Simulation summary

| Crystal | Symmetry | Case | Functional | Remark | Result |
|---|---|---|---|---|---|
| TiN (100) (Fm-3m)/Li2Se (111) (Fm-3m) | - | - | r2SCAN+rVV10 with HSE06 band edges | this method failed a lab check: a barrier's change between two metals on one substrate | electron Schottky barrier 1.25 eV; hole Schottky barrier 2.43 eV |
| Cr4 Si5 Zr2 | Ibam | - | r²SCAN | - | volume-normalized absorption cross section of a small nanosphere in water (400–700 nm) 12 μm²/μm³; volume-normalized absorption cross section of a small nanosphere in water (700–1350 nm) 4.5 μm²/μm³ |
| Ti3Co | Immm | - | r2SCAN-L | - | average DOS within approximately ±0.2 eV of the Fermi level 1.187 states/eV per atom; avg. Fermi velocity vF 2.376 10⁵ m/s |
| As1 Cu3 S1 | P21/m | - | r²SCAN | - | imaginary part of the interband dielectric function at 0.5 eV 57; imaginary part of the interband dielectric function at 0.75 eV 41; imaginary part of the interband dielectric function at 1 eV 24; imaginary part of the interband dielectric function at 1.25 eV 13; imaginary part of the interband dielectric function at 1.5 eV 9.0; imaginary part of the interband dielectric function at 2 eV 4.0 |
| Cs1 Pu1 S4 V1 | P21/m | - | r2SCAN+rVV10 | - | unsigned quadrupole coupling constant (QCC) of V 3.39 MHz; frequency of the uppermost V NQR line 0.666 MHz |
| Gd3 La1 S6 | P21/m | - | r²SCAN | - | paramagnetic Curie temperature θp -9.1 K |
| Cr2 Pd1 Se4 | Fd-3m | - | r²SCAN | - | electric field gradient Vzz at Pd 0.00 ×10²¹ V/m²; electric field gradient Vzz at Cr -0.83 ×10²¹ V/m²; asymmetry parameter of the electric field gradient at Cr 0.00; unsigned quadrupole coupling constant (QCC) of Cr 3.00 MHz; frequency of the uppermost Cr NQR line 1.50 MHz; electric field gradient Vzz at Se 8.77 ×10²¹ V/m² |
| Hf3B4 | Immm | - | HSE | - | lowest optical-branch frequency at the BZ center (negative for an imaginary mode) 151.4 cm^-1 |
| a-In10S71Se19 | - | - | r2SCAN+rVV10 | a learned potential made the glass | mass density 2.941 g/cm³; Young's modulus 12.645 GPa; mean coordination 2.373; average bond length d_avg 2.292 Å; energy of formation ΔEf -0.049 eV per atom |
| Ga9 Ru5 Sr2 | I4/mmm | - | r²SCAN | - | average Sr Bader charge 1.26 e; average Ru Bader charge -0.69 e; average Ga Bader charge 0.10 e |
| BaSrAgIn | Amm2 | - | r²SCAN | - | nearest-neighbour Ag–In distance 2.93 Å; nearest-neighbour Sr–Ag distance 3.34 Å; nearest-neighbour Ba–In distance 3.56 Å |
| Br6 Rb1 Sn1 Tm1 | P312 | - | r2SCAN+rVV10 shifted to the HSE06 gap | 4f levels left out | photon energy at which the direct absorption coefficient reaches 1 μm⁻¹ 4.26 eV; calculated E_onset − Eg 0.00 eV; photon energy at which the direct absorption coefficient reaches 10 μm⁻¹ 4.37 eV; α at 589 nm (direct transitions only) 0.00 per μm; limiting efficiency of a 0.5-micrometre-thick solar cell based on the direct absorption spectrum 0.0 % |
| GdCu3Fe4O12 | Im-3 | - | HSE | - | calculated direct gap Eg^dir 2.09 eV |
| Ba4 Nb2 O9 | P-3m1 | conduction-band electrons | HSE06 + spin-orbit coupling | - | thermopower at 300 K for a doping level of 1e+18 cm⁻³ -653 uV/K; thermopower at 300 K for a doping level of 1e+19 cm⁻³ -455 uV/K; thermopower at 300 K for a doping level of 1e+20 cm⁻³ -263 uV/K; thermopower at 300 K for a doping level of 1e+21 cm⁻³ -93 uV/K |
| Cr1 O12 P4 | P-1 | - | r2SCAN+U shifted to the HSE06 gap | - | RI (long-wavelength limit) 1.81; clamped-ion dielectric permittivity ε(∞) 3.28; birefringence in the long-wavelength limit 0.454; optical anisotropy Δn (589 nm) 0.316; photon energy at which the direct absorption coefficient reaches 1 μm⁻¹ 1.48 eV; calculated E_onset − Eg 0.07 eV |
| La2 Sb1 Se5 | Pbam | - | r2SCAN+rVV10 | - | unscreened Drude plasma frequency ħω_p 2.05 eV; minimum unscreened plasma energy over polarizations 1.18 eV; lowest plasmon frequency 16.19 eV; solar absorptance αs (opaque) 64 %; visible light transmission (VLT) through a 10 nm film 35 %; bandwidth of hyperbolic dispersion 0.24 eV |
| MgBeSe2 | Cm | - | r²SCAN | - | maximum longitudinal piezoelectric stress coefficient 0.15 C/m2; largest longitudinal piezoelectric charge coefficient 2.1 pC/N; largest shear piezoelectric strain coefficient 5.7 pC/N; magnitude of dh 0.6 pC/N; highest longitudinal piezoelectric coefficient g 29.1 mV m/N; largest squared thickness coupling factor 0.3 % |
| O4 W1 Y1 (1 1 1) | Cmmm | O termination above O and YW, from the bulk band edges | r2SCAN+U | - | surface IP 5.20 eV |
| Bi2 Cl1 S4 Y1 | C2/m | - | r²SCAN | - | mean distance between the yttrium site and the 6 closest atoms 2.729 Å |
| Al1 Ca1 H1 Si1 | P3m1 | - | r²SCAN | - | maximum longitudinal piezoelectric stress coefficient 1.03 C/m2; largest longitudinal piezoelectric charge coefficient 16.3 pC/N; largest shear piezoelectric strain coefficient 16.0 pC/N; magnitude of dh 12.5 pC/N; highest longitudinal piezoelectric coefficient g 80.1 mV m/N; largest squared thickness coupling factor 7.6 % |
| Ce8 Gd2 O19 | P-4m2 | - | r²SCAN | - | average Ce Bader charge 2.40 e; average Gd Bader charge 2.10 e; average O Bader charge -1.23 e |
| Cl5 Rb6 | C2/m | chlorine vacancy migration, ion charge: -1, path: the easiest | r2SCAN+rVV10 on a learned potential's paths | - | migration barrier Em 0.94 eV |
| Cu1 Ge1 In1 Se4 (0 0 1) | I-4 | 2 Se termination above CuIn, from the bulk band edges | HSE | - | surface IP 5.91 eV |
| Fe1 Ga1 U1 | P-62m | - | r²SCAN | - | E_form -0.13 eV per atom |
| crystalline TaZrN2/a-HfSiO4 | - | - | r2SCAN with HSE06 band edges | a learned potential made the glass; doubtful | hole Schottky barrier 4.236 eV |
| Al2 As2 Ba1 | P21/c | conduction-band electrons | HSE06 + spin-orbit coupling | - | thermopower at 600 K for a doping level of 1e+18 cm⁻³ -606 uV/K; thermopower at 600 K for a doping level of 1e+19 cm⁻³ -409 uV/K; thermopower at 600 K for a doping level of 1e+20 cm⁻³ -224 uV/K; thermopower at 600 K for a doping level of 1e+21 cm⁻³ -84 uV/K |
| Li6 Sn1 Zr1 | Amm2 | - | GAM | - | atomic volume 19.7 Å³/atom |
| CoPt(NH3)4(C2O4)2·4H2O | I222 | - | r2SCAN+U+rVV10 | - | nearest-neighbour H–O distance 0.98 Å; nearest-neighbour N–H distance 1.02 Å; nearest-neighbour C–O distance 1.24 Å; nearest-neighbour Co–O distance 2.01 Å; nearest-neighbour N–Pt distance 2.05 Å |
| Mn2 N1 Rh1 | R-3m | - | r²SCAN | - | volume-normalized absorption cross section of a small nanosphere in water (400–700 nm) 16 μm²/μm³; volume-normalized absorption cross section of a small nanosphere in water (700–1350 nm) 4.5 μm²/μm³ |
| Ac1 F6 Rb2 | Immm | - | r²SCAN | - | number of electrons in occupied 4p states per Rb atom 6.0; band center ε_4p − EF of occupied Rb states -6.48 eV; number of electrons in occupied 6d states per Ac atom 0.9; band center ε_6d − EF of occupied Ac states -1.64 eV; number of electrons in occupied 5f states per Ac atom 0.4; band center ε_5f − EF of occupied Ac states -1.08 eV |
| Bi2MgO6 (110) (P42/mnm)/BaSnO3 (110) (Pm-3m) interface | - | - | r2SCAN+rVV10 with HSE06 band edges | - | valence band lineup (Bi2MgO6 measured from BaSnO3) -0.192 eV; conduction band lineup (Bi2MgO6 measured from BaSnO3) -1.71 eV |
| SrAgZn2Sn | Imm2 | - | r²SCAN | metallic, and in good metals electrons carry most of the heat | electronic part of the thermal conductivity at 300 K derived from the electrical resistivity via the W–F law 30 W/(m·K); Pugh's ductility index (B/G) 3.03; longitudinal speed of sound 3.55 km/s; vt 1.70 km/s; average sound velocity 1.91 km/s; TD 201 K; glass limit of κ_lat 0.48 W/(m·K) |